Q: What does DFT-r2SCAN give for Mg1 Rh1 Ru1 Zr1 in F$\bar{4}$3m?
A: The shear modulus is 72.7 GPa, the elastic modulus is 190 GPa, the Poisson's ratio ν is 0.31, the crystal density is 8.26 g/cc, the B is 163 GPa and the elastic anisotropy (universal index) is 0.03.

Task: estimate the r2SCAN+rVV10 result for RbGdCl4 in P-1.
Answer: heat of formation -2.6 eV per atom

Q: What does DFT-r2SCAN give for Se4 Si1 Zn2 in I$\bar{4}$2m (at 300 K)?
A: The single-grain lattice thermal conductivity κ$_{l}$ (a axis, 100 nm grain) is 3.1 W m-1 K-1, the lattice thermal conductivity κ$_{L}$ of an individual 100 nm crystallite along the b axis is 3.1 W m-1 K-1 and the lattice thermal conductivity along the c axis within a single 100 nm grain is 5.0 W m-1 K-1.

Q: What does DFT-r2SCAN give for LaMoO4Cl in C2/m?
A: The NN Mo–O separation is 1.75 Å, the NN La–O separation is 2.45 Å and the NN La–Cl separation is 2.86 Å.

Q: What does the relaxation of a second structure type (r2SCAN) give for zincblende MgTe?
A: The E$_{g}$(rock salt) − E$_{g}$(starting phase) at the DFT level is -2.11 eV and the ΔV/V for the transformation to the NaCl-type structure is -22.1 %.

Q: What does r2SCAN + spin-orbit coupling give for ordered CdSe$_{0.5}$S$_{0.5}$ in P3m1?
A: The undoped a-axis Seebeck coefficient at 600 K is -657 μV K⁻¹, the undoped a-axis Seebeck coefficient at 900 K is -442 μV K⁻¹, the intrinsic Seebeck coefficient along the c axis at 600 K is -937 μV K⁻¹ and the intrinsic Seebeck coefficient along the c axis at 900 K is -633 μV K⁻¹.

Q: What does r2SCAN + spin-orbit coupling give for GaAl2P3 in Cc?
A: The Seebeck coefficient along the maximum-conductivity direction at zero doping and T = 900 K is -240 μV K⁻¹, the intrinsic Seebeck coefficient along the second most conductive axis at 900 K is -216 μV K⁻¹ and the 900 K undoped thermopower along the axis of third-highest σ is -186 μV K⁻¹.

Task: estimate the r2SCAN+rVV10 result for Ag1 Al1 Mg2 Te4 in I$\bar{4}$.
Answer: heat of formation -0.7 eV per atom

Q: What does DFT-r2SCAN give for columbite MgNb$_{2}$O$_{6}$?
A: The peak center of the strongest Raman line is 904 1/cm, the percent of the area under the Raman spectrum due to the strongest band is 24, the Raman scattering efficiency S of the strongest mode is 370 ×10⁻⁹ per cm per sr, the total Raman efficiency S$_{tot}$ is 1600 ×10⁻⁹ per cm per sr and the mean optical dielectric constant is 4.56.

Task: estimate the DFT-r2SCAN result for the Si(110)/Mo interface.
Answer: interfacial energy 0.51 J/m²

Task: estimate the PET-MAD-S 1.6 (machine-learned potential) result for Ga3N2As in P3m1 (+1% biaxial strain in the (10-10) plane).
Answer: frequency of the lowest Γ-point optical mode (negative values denote imaginary frequencies) 40.81 1/cm

Task: estimate the mBEEF result for Ca2 Cu1 O3 in Immm (+1.5% uniaxial strain along [001], other dimensions held).
Answer: D(E) averaged from about 0.2 eV below to about 0.2 eV above E$_{F}$ 0.119 states/eV per atom

Q: What does r2SCAN+rVV10 give for P6/mmm BaAg5(11-21) on F-43m BeS(110)?
A: The shortest nearest-neighbour distance across the interface is 2.59 Å and the interface dipole is -1.30 eV.

Task: estimate the DFT-r2SCAN result for Ca2 S1 Te2 Zn1 in Immm.
Answer: crystal density 4.401 g/cc, mean nearest-neighbour distance 2.783 Å, lattice parameter a 4.088 Å, b-axis length 6.328 Å, unit-cell edge length c 12.62 Å and average distance from the Zn site to its 6 nearest neighbors 2.921 Å

Q: What does DFT-PBEsol give for a (001) slab of In1 Pt3 Rh1 (about 8 Å thick ({110} on the underlying tetragonal axes), with Ga for the outermost In)?
A: The D(E) averaged from about 0.2 eV below to about 0.2 eV above E$_{F}$ is 1.140 states/eV per atom.

Q: What does DFT-r2SCAN give for wurtzite MgS?
A: The hydrostatic piezoelectric coefficient d$_{h}$ is 1.3 pC/N, the minimum principal piezoelectric strain coefficient for a field along the polar axis is -5.7 pC/N, the maximum shear piezoelectric coefficient is 16.2 pC/N and the max. thickness-shear k² is 9.5 %.

Q: What does DFT-r2SCAN give for Au1 Rh2 Ti3 in P4/mmm?
A: The ε″ (interband, 3 eV) is 17 and the ε″ (interband, 5 eV) is 12.

Q: What does DFT-r2SCAN give for the Al1 Ho2 (210) surface in Pnma?
A: The surface energy γ is 1.2 J/m².

Task: estimate the r2SCAN+U and HSE06 result for CaFeF5 in P21/c.
Answer: position of the strongest infrared absorption band 520 1/cm, infrared intensity I$_{IR}$ of the strongest IR-active phonon 405 km/mol, summed IR intensity ΣI_IR 2377 km/mol and highest polar LO phonon frequency 662 1/cm

Q: What does DFT-r2SCAN give for MgZrS3 in R-3?
A: The r2SCAN electronic dielectric constant is 7.21.

Task: estimate the DFT-r2SCAN result for ZrRh2IrB in P4/mmm.
Answer: dip position in the reflection spectrum 630 nm and R at the reflectance dip 42 %

Q: What does HISS give for the Ca1 In4 Zn1 (110) surface in Cmcm (13.0 Å film)?
A: The WF is 3.7 eV.

Task: estimate the r2SCAN+D4 result for Ge2 I2 Te1 in R$\bar{3}$m.
Answer: crystal density 5.44 g/cc and E$_{compound}$ − E$_{competing}$ phases 38 meV atom⁻¹

Q: What does r2SCAN+rVV10 give for the interface between Pb(001) and CaF$_{2}$(110) (fluorite type) (remark: this method failed a lab check: a work of adhesion's change between two substrates)?
A: The interface separation energy is 0.30 J/m², the interfacial work of adhesion (bounded above by 2γ of the metal) is 0.30 J/m² and the Young's contact angle is 112 degrees.